Simulation summary

| Formula | Symmetry | System | Theory | Remark | Result |
|---|---|---|---|---|---|
| HfO₂ | Pca2₁, orthorhombic | Ta_Hf-Y_Hf pair | DFT-HSE06 | some electrons of Ta_Hf–Y_Hf(-5) may be the host's own; Ta_Hf–Y_Hf(-5) may not be converged; some electrons of Ta_Hf(-4) may be the host's own | binding energy (positive if they attract) (Ta_Hf(-4) + Y_Hf(-1) → Ta_Hf–Y_Hf(-5)) -0.40 eV |
| β-Ga₂O₃ | C2/m, monoclinic | Ti_Ga-V_O pair | PBE0 | - | binding energy (positive if they attract) (Ti_Ga(+1) + v_O(+2) → Ti_Ga–v_O(+3)) -0.74 eV; binding energy (positive if they attract) (Ti_Ga(+1) + v_O(0) → Ti_Ga–v_O(+1)) -0.38 eV; binding energy (positive if they attract) (Ti_Ga(0) + v_O(0) → Ti_Ga–v_O(0)) -0.18 eV |
| monoclinic O₂Zr | - | Cl_O-Oᵢ pair | DFT-r2SCAN | Cl_O–O_i(+3) has rearranged away from the named sites | binding energy (positive if they attract) (Cl_O(+1) + O_i(+2) → Cl_O–O_i(+3)) 0.61 eV |
| wurtzite OZn | P6₃mc, hexagonal | Cu_Zn-N_O pair | DFT-r2SCAN | the host may rearrange around N_O(+3) | binding energy (positive if they attract) (Cu_Zn(0) + N_O(+3) → Cu_Zn–N_O(+3)) 1.47 eV |
| wurtzite AlN | P63mc | Ca on Al's site next to Ca on Al's site | DFT-HSE06 | - | binding energy (positive if they attract) (Ca_Al(+1) + Ca_Al(+1) → Ca_Al–Ca_Al(+2)) -0.11 eV; binding energy (positive if they attract) (Ca_Al(0) + Ca_Al(+1) → Ca_Al–Ca_Al(+1)) 0.26 eV; binding energy (positive if they attract) (Ca_Al(0) + Ca_Al(0) → Ca_Al–Ca_Al(0)) 0.17 eV; binding energy (positive if they attract) (Ca_Al(-1) + Ca_Al(0) → Ca_Al–Ca_Al(-1)) 0.19 eV; binding energy (positive if they attract) (Ca_Al(-1) + Ca_Al(-1) → Ca_Al–Ca_Al(-2)) -0.64 eV |
| wurtzite GaN | - | Sc_Ga-Sn_Ga pair | DFT-r2SCAN | - | binding energy (positive if they attract) (Sc_Ga(0) + Sn_Ga(+1) → Sc_Ga–Sn_Ga(+1)) 0.00 eV |
| cubic Y2O3 | Ia-3 | Ge on Y's site next to Ge on Y's site | DFT-HSE06 | some electrons of Ge_Y–Ge_Y(-4) may be the host's own; the host may rearrange around Ge_Y–Ge_Y(-4); some electrons of Ge_Y(-3) may be the host's own | binding energy (positive if they attract) (Fermi level at the conduction band's bottom) -0.76 eV |
| beta-N₄Si₃ | P6₃/m, hexagonal | C_N-Ge_Si pair | DFT-r2SCAN | some electrons of C_N–Ge_Si(-3) may be the host's own | binding energy (positive if they attract) (C_N(-1) + Ge_Si(-2) → C_N–Ge_Si(-3)) -1.01 eV |
| sphalerite (SZn) | - | Ag_Zn-V_Zn pair | DFT-r2SCAN | Ag_Zn–v_Zn(+1) can rearrange into a lower defect; the host may rearrange around Ag_Zn–v_Zn(+1); Ag_Zn–v_Zn can rearrange into a lower defect; the host may rearrange around v_Zn(+1) | binding energy (positive if they attract) (Ag_Zn(0) + v_Zn(+1) → Ag_Zn–v_Zn(+1)) 0.52 eV |
| 4H-SiC | P63mc | P on Si's site next to a vacancy of Si | DFT-r2SCAN | P_Si–v_Si can rearrange into a lower defect; v_Si(-4) may not be converged; v_Si can rearrange into a lower defect | binding energy (positive if they attract) (P_Si(+1) + v_Si(-4) → P_Si–v_Si(-3)) 1.99 eV |
| HfSiO4 | I41/amd | Al on Si's site next to P on Si's site | DFT-r2SCAN | Al_Si–P_Si(-2) has rearranged away from the named sites | binding energy (positive if they attract) (Al_Si(-1) + P_Si(-1) → Al_Si–P_Si(-2)) -0.17 eV |
| HfO₄Zr | Pc, monoclinic | Ga_Hf-Y_Hf pair, atomically ordered alloy | DFT-r2SCAN | some electrons of Ga_Hf–Y_Hf(-4) may be the host's own; the host may rearrange around Ga_Hf–Y_Hf(-4); some electrons of Ga_Hf(-3) may be the host's own; the host may rearrange around Ga_Hf(-3) | binding energy (positive if they attract) (Ga_Hf(-3) + Y_Hf(-1) → Ga_Hf–Y_Hf(-4)) -0.36 eV |
| c-Si | - | Bi_Si-P_Si pair | DFT-r2SCAN | - | binding energy (positive if they attract) (Bi_Si(+1) + P_Si(+1) → Bi_Si–P_Si(+2)) -0.45 eV |
| zincblende GaP | F4̄3m, cubic | Mg_Ga-Zn_Ga pair | DFT-r2SCAN | - | binding energy (positive if they attract) (Mg_Ga(-1) + Zn_Ga(-1) → Mg_Ga–Zn_Ga(-2)) -0.34 eV |
| alpha-quartz O₂Si | P3₂21, trigonal | C_O-Naᵢ pair | PBE0 | - | binding energy (positive if they attract) (C_O(-1) + Na_i(+1) → C_O–Na_i(0)) 1.54 eV; binding energy (positive if they attract) (C_O(-2) + Na_i(+1) → C_O–Na_i(-1)) 2.88 eV |
| N₂OSi₂ | Cmc2₁, orthorhombic | Hᵢ-Hᵢ pair | DFT-r2SCAN | the host may rearrange around H_i–H_i(-2) | binding energy (positive if they attract) (H_i(-1) + H_i(-1) → H_i–H_i(-2)) -0.13 eV |
| diamond-cubic Ge | Fd-3m | B on Ge's site next to interstitial H | DFT-HSE06 | - | binding energy (positive if they attract) (B_Ge(-1) + H_i(+1) → B_Ge–H_i(0)) 0.80 eV |
| C | Fd3̄m, cubic | Be_C-Sn_C pair | DFT-HSE06 | - | binding energy (positive if they attract) (Be_C(+1) + Sn_C(0) → Be_C–Sn_C(+1)) 6.06 eV; binding energy (positive if they attract) (Be_C(0) + Sn_C(0) → Be_C–Sn_C(0)) 5.70 eV; binding energy (positive if they attract) (Be_C(-1) + Sn_C(0) → Be_C–Sn_C(-1)) 1.88 eV; binding energy (positive if they attract) (Be_C(-2) + Sn_C(0) → Be_C–Sn_C(-2)) -1.15 eV |
| alpha-quartz GeO₂ | P3₁21, trigonal | Si_Ge-V_O pair | DFT-r2SCAN | Si_Ge–v_O(+2) may not be converged | binding energy (positive if they attract) (Si_Ge(0) + v_O(+2) → Si_Ge–v_O(+2)) -0.09 eV |
| hexagonal La₂O₃ | - | Ge_La-N_O pair | DFT-r2SCAN | Ge_La–N_O(+6) may not be converged; the host may rearrange around N_O(+5); N_O(+5) may not be converged | binding energy (positive if they attract) (Ge_La(+1) + N_O(+5) → Ge_La–N_O(+6)) 0.60 eV |
| cubic SeZn | - | Al_Zn-V_Zn pair | DFT-r2SCAN | - | binding energy (positive if they attract) (Al_Zn(+1) + v_Zn(-1) → Al_Zn–v_Zn(0)) 0.56 eV; binding energy (positive if they attract) (Al_Zn(+1) + v_Zn(-2) → Al_Zn–v_Zn(-1)) 0.82 eV |
| α-Al2O3 | R-3c | C on Al's site next to a vacancy of Al | DFT-HSE06 | v_Al can rearrange into a lower defect | binding energy (positive if they attract) (Fermi level at mid-gap) 2.41 eV; binding energy (positive if they attract) (between neutral defects) 5.23 eV |
| ZrSiO4 | I41/amd | N on O's site next to N on O's site | DFT-HSE06 | - | binding energy (positive if they attract) (N_O(0) + N_O(+1) → N_O–N_O(+1)) 2.50 eV; binding energy (positive if they attract) (N_O(0) + N_O(0) → N_O–N_O(0)) 1.42 eV; binding energy (positive if they attract) (N_O(-1) + N_O(-1) → N_O–N_O(-2)) -0.34 eV |
| rhombohedral LaAlO3 | R-3c | vacancy of Al next to a vacancy of O | PBE0 | the host may rearrange around v_Al–v_O(+2); a level of v_Al–v_O may be missing | binding energy (positive if they attract) (v_Al(0) + v_O(+2) → v_Al–v_O(+2)) 1.64 eV |